Computed values

scandium sulfide (Sc₃S₄) (C2/m, #12) was studied in r2SCAN, where its 44 component of the elastic stiffness tensor in Voigt notation equals 46.5 GPa, its 55 component of the elastic stiffness tensor in Voigt notation equals 48.9 GPa, its 66 component of the elastic stiffness tensor in Voigt notation equals 59.7 GPa, its 15 component of the elastic stiffness tensor in Voigt notation equals 5.5 GPa, its 25 component of the elastic stiffness tensor in Voigt notation equals -5.2 GPa and its 35 component of the elastic stiffness tensor in Voigt notation equals 23.9 GPa. calcium hafnium antimonide (CaHfSb) (P4/nmm, #129) was studied in r2SCAN+rVV10, where its ρλ along the worst axis equals 403 ×10⁻¹⁶ Ω m². Within r2SCAN+rVV10, K2Cu2VTe4 (C222) is found to have a saturation magnetization of 0.046 T and a spin polarisation at the Fermi level of 100 %. Within r2SCAN, strontium calcium vanadium oxide (Sr₂CaV₂O₈) (R-3m, #166) is found to have a cell volume per atom of 13.7 Å^3/atom. La₅IrAu₂ intermetallic (Pbam, #55) was studied in r2SCAN, where its ωp equals 2.24 eV, its rms band velocity at the Fermi level equals 2.44 ×10⁵ m/s, its ρλ equals 25.8 ×10⁻¹⁶ Ω m², its min. plasma freq. equals 1.99 eV, its Drude plasma energy (maximum over directions) equals 2.55 eV and its product of bulk resistivity and mean free path (ρ0λ) along the optimal axis equals 19.8 ×10⁻¹⁶ Ω m². Within r2SCAN, SrC2O2N2 (R3c) is found to have an εs of 8.9. The (001) face of LiAu₇Al₂ intermetallic (I4/mmm, #139) was studied in r2SCAN, where its surface energy σ equals 1.00 J m⁻². Electrons in BaCu2SiTe4 (I222) was studied in r2SCAN with spin–orbit coupling (remark: The undoped crystal's own electrons and holes change the coefficient by 10 μV/K or more up to 10¹⁸ per cm³ at 300 K, up to 10¹⁹ at 600 K and up to 10¹⁹ at 900 K, and the second set's often at heavier doping and lower temperature too. Those values hang on the gap, and on giving electrons and holes the same relaxation time. r2SCAN usually makes a gap too narrow. HSE06 gives these bands a gap of 0.59 eV), where its Seebeck coefficient α for a doping density of 1e+18/cm³ at 300 K equals -146 uV/K, its Seebeck coefficient α for a doping density of 1e+19/cm³ at 300 K equals -160 uV/K and its Seebeck coefficient α for a doping density of 1e+20/cm³ at 300 K equals -48 uV/K. Within HSE06 with spin–orbit coupling, Hg2GeSe4 (I-4) is found to have an intrinsic carrier concentration at 600 K of 2e+14 cm^-3 and an intrinsic carrier concentration at 900 K of 1.9e+16 cm^-3. chromium bismuth telluride (Cr₂BiTe₆) (P-31m, #162) was studied in SevenNet-l3i5 (machine-learned potential) (remark: doubtful: it relaxed to a cell whose proportions differ from the given one's by over 8%), where its softest optical mode frequency at q = 0 (negative if unstable) equals 18.44 1/cm. An excess electron self-trapped as a small polaron in cadmium telluride (P6₄22, #181) was studied in r2SCAN+rVV10 (remark: no self-trapped carrier was found), where its trapping energy equals 0.00 eV. Within r2SCAN+U, Li2MnCl5 (Cm) is found to have a TMF of 36 K and a ΘCW of -33 K. Within r2SCAN+rVV10, Tl2CaThSe4 (P2/m) is found to have a theoretical min. direct gap of 1.72 eV and a theoretical electronic band gap Eg with SOC included of 1.51 eV. La₂Ta₂O₅Se₂ (I4/mmm, #139) was studied in r2SCAN, where its ħω_p (intraband, unscreened) equals 2.68 eV, its smallest eigenvalue of the unscreened plasma frequency tensor equals 0.76 eV, its ħω of the lowest plasmon equals 1.44 eV, its spectral width of the transmission window above the plasmon equals 0.00 eV, its αs (opaque sample) equals 69 % and its visible light transmittance of a 10 nm film equals 85 %. C on O's site in CsAgO (I4/mmm) (in the growth that favours it most) was studied in r2SCAN+rVV10 with HSE06 band edges, where its defect formation energy ΔHD,q (q = +2, EF = EV) equals 6.44 eV, its defect formation energy ΔHD,q (q = +1, EF = EV) equals 7.04 eV, its defect formation energy ΔHD,q (q = 0, EF = EV) equals 8.79 eV and its defect formation energy ΔHD,q (q = -1, EF = EV) equals 11.11 eV. Within r2SCAN+SOC, cesium chromium bromide (Cs₂CrBr₆) (Fm-3m, #225) is found to have a total magnetic moment per atom of 0.28 Bohr magnetons per atom. calcium lead tin telluride (CaPb₂SnTe₄) (P2/m, #10) was studied in HSE06, where its minimum first-shell coordination distance d_min of Pb equals 3.260 Å and its longest Pb–X distance (X = first-shell neighbor) equals 3.267 Å. Cu₂CdGeSe₂S₂ (C2, #5) was studied in r2SCAN, where its εs equals 12.5. Within r2SCAN, ZrCoIrIn intermetallic (F-43m, #216) (remark: metallic, and in good metals electrons carry most of the heat) is found to have a Pugh ratio (K/G) of 2.34, a longitudinal sound velocity vL of 4.88 km/s, a shear-wave speed cs of 2.55 km/s, a mean sound speed of 2.85 km/s, a Debye temperature TD of 333 K and a lower limit of lattice thermal conductivity of 0.85 W m-1 K-1. Within r2SCAN, Co8In (I4/mmm) is found to have a cobalt 3d occupation number per atom of 7.8, a DOS-weighted average of E − EF over occupied Co 3d states of -2.77 eV, an indium 5s occupation number per atom of 1.3, a DOS-weighted average of E − EF over occupied In 5s states of -7.12 eV, an indium 5p occupation number per atom of 2.8 and a DOS-weighted average of E − EF over occupied In 5p states of -4.16 eV. Within r2SCAN, CsRbMgPb intermetallic (Ama2, #40) is found to have a main component Vzz of the EFG tensor at Pb of 10.2 ×10²¹ V/m² and an asymmetry parameter of the electric field gradient at Pb of 0.41. Within r2SCAN, Zr2FeSb (P21/m) is found to have a zirconium 4d occupation number per atom of 3.2, a DOS-weighted average of E − EF over occupied Zr 4d states of -1.86 eV, an iron 3d occupation number per atom of 6.8, a DOS-weighted average of E − EF over occupied Fe 3d states of -2.22 eV, an antimony 5s occupation number per atom of 1.5 and a DOS-weighted average of E − EF over occupied Sb 5s states of -10.39 eV. Interstitial Mg in Mg3WO6 (R-3) (in the growth that favours it most) was studied in r2SCAN with HSE06 band edges (remark: further charges may be stable), where its defect formation energy ΔHD,q (q = +2, EF = EV) equals -4.74 eV, its defect formation energy ΔHD,q (q = +1, EF = EV) equals -1.46 eV and its defect formation energy ΔHD,q (q = 0, EF = EV) equals 3.33 eV. Tin-119 Mössbauer spectra of Mg₇Sn intermetallic (I4/mmm, #139) was studied in r2SCAN, where its Sn isomer shift δ (vs. CaSnO₃ or SnO₂) equals 2.08 mm/s, its electric quadrupole splitting at the tin nucleus equals -0.29 mm/s, its main component Vzz of the EFG tensor at Sn equals 3.55 ×10²¹ V/m² and its asymmetry parameter of the electric field gradient at Sn equals 0.00. Within r2SCAN+rVV10, C₄H₄CoN₂O₆V₂ (C2/c, #15) is found to have a bulk elastic modulus of 54 GPa. ZrRhIr₂ intermetallic (P4/mmm, #123) was studied in r2SCAN, where its intensity reflection coefficient at 450 nm equals 55 %, its intensity reflection coefficient at 550 nm equals 51 %, its intensity reflection coefficient at 633 nm equals 56 % and its intensity reflection coefficient at 650 nm equals 58 %. Zn3HgSe4 (P-43m) was studied in PET-MAD-S 1.6+D3(BJ) (machine-learned potential), where its Tr(κL)/3 at 300 K equals 2.483 W m-1 K-1 and its directionally averaged lattice thermal conductivity at 300 K without isotope scattering equals 2.532 W m-1 K-1. Within r2SCAN, Cr₄ZnGeC₂ (P-6m2, #187) is found to have a Zn magnetic moment of -0.04 Bohr magnetons and a Ge magnetic moment of 0.11 Bohr magnetons. A neutral vacant silver site in Mg₉AgIn₂ intermetallic (P4/mmm, #123) (pure-element reservoirs, 48-atom supercell) was studied in r2SCAN+rVV10 (remark: doubtful: it includes the strain energy of another functional's geometry), where its formation energy equals 1.18 eV. PrGeBO5 (P31) was studied in r2SCAN, where its formation energy per atom equals -2.73 eV per atom. Within r2SCAN, MgCrRh₄In₂ intermetallic (P4/mmm, #123) is found to have a mean Bader atomic volume of magnesium of 5.2 Å³, a mean Bader atomic volume of chromium of 10.7 Å³, a mean Bader atomic volume of rhodium of 19.2 Å³ and a mean Bader atomic volume of indium of 15.0 Å³. Within PET-OMat-S (machine-learned potential), Hf5NbCo4 (P4/mmm) is found to have a cell volume per atom of 16.6 Å^3/atom.